{"formula": "hexagonal Ta₂GeC", "sg": "P6₃/mmc", "xc": "DFT (r2SCAN)", "total magnetic moment [μB per formula unit]": 0.00}
{"formula": "rhombohedral KSnBi", "sg": "R3m", "xc": "DFT (r2SCAN)", "net moment per formula unit [μB]": 0.00}